formula, space group, functional, directionally averaged lattice thermal conductivity κ_L at 300 K from the r2SCAN phonon BTE [W/(m·K)]
CuLa2CsSe4, #63, Boltzmann equation in r2SCAN+rVV10, 1.95